compound & symmetry & method & remark & result \\
\hline
CsRbLu2O4 & P-6m2 & r2SCAN+rVV10 & - & cell volume V (8 atoms) 134.4 Å³ \\
BaAg2SnSe4 & I222 & r2SCAN+rVV10 & - & cell volume V 444.5 Å³; number of atoms in the cell 16; volume per atom 27.78 Å³ \\
CrCu₂NZn & P4/mmm, tetragonal & r2SCAN & doubtful & cell volume V 59.70 Å³; number of formula units Z 1 \\
HgIn2UI6 & P1 & r2SCAN+U & - & cell volume V 453.2 Å³; number of atoms in the cell 10 \\
CaO₆PbSrZr & R3, rhombohedral & WC & - & cell volume V (hexagonal axes, Z = 3) 425.0 Å³ \\
CdNiPt₂ & C2/m, monoclinic & revTPSS & - & cell volume V (Z = 2) 117.8 Å³ \\
GeO₄Zr & Cm, monoclinic & optPBE-vdW & - & cell volume V (Z = 4) 322.3 Å³ \\
Al₄AsP₃ & P4̄m2, tetragonal & PET-MAD-S 1.6 (machine-learned potential) & - & cell volume V 168.8 Å³; number of formula units Z 1; volume per atom 21.10 Å³ \\